crystal & symmetry & system & theory & remark & thermoelectric power at 300 K and a carrier density of 1e+18 cm⁻³ [μV/K] & thermoelectric power at 300 K and a carrier density of 1e+19 cm⁻³ [μV/K] & thermoelectric power at 300 K and a carrier density of 1e+20 cm⁻³ [μV/K] & thermoelectric power at 300 K and a carrier density of 1e+21 cm⁻³ [μV/K] \\
\hline
stannite SnCdAg2S4 & - & valence-band holes & HSE06 + spin-orbit coupling & - & 550 & 354 & 174 & 66 \\
AlZn2CuS4 & I-42m, No. 121 & valence-band holes & HSE06 + spin-orbit coupling & - & 556 & 363 & 200 & 95 \\
Y2CH2 & P-3m1, No. 164 & n-type carriers & r²SCAN + spin-orbit coupling & The undoped crystal's own electrons and holes change the coefficient by 10 μV/K or more up to 10²¹ per cm³ at 300 K, up to 10²¹ at 600 K and up to 10²¹ at 900 K, and the second set's often at heavier doping and lower temperature too. Those values hang on the overlap, and on giving electrons and holes the same relaxation time. r2SCAN can close a real gap. HSE06 gives these bands no gap & -28 & -28 & -30 & -31 \\
caesium bromate & R3m, No. 160 & n-type carriers & HSE06 + spin-orbit coupling & - & -486 & -291 & -125 & -52 \\
CaBiO4CF & Pcca, No. 54 & valence-band holes & HSE06 + spin-orbit coupling & The holes are so heavy that they may hop rather than move in bands, which the calculation assumes & 793 & 595 & 398 & 210 \\
NiDy2As2 & P6_3/mmc, No. 194 & valence-band holes & r²SCAN + spin-orbit coupling & The undoped crystal's own electrons and holes change the coefficient by 10 μV/K or more up to 10²¹ per cm³ at 300 K, up to 10²¹ at 600 K and up to 10²¹ at 900 K, and the second set's often at heavier doping and lower temperature too. Those values, of which some even have their sign reversed, hang on the overlap, and on giving electrons and holes the same relaxation time. r2SCAN can close a real gap. In the DFT code and without spin-orbit coupling, HSE06 gives these bands no gap & -8 & -8 & -7 & 0 \\
Al2GaP3 & Cc, No. 9 & valence-band holes & HSE06 + spin-orbit coupling & - & 563 & 367 & 187 & 55 \\
AgBaSF & P4/nmm, No. 129 & valence-band holes & r²SCAN + spin-orbit coupling & - & 633 & 434 & 237 & 60 \\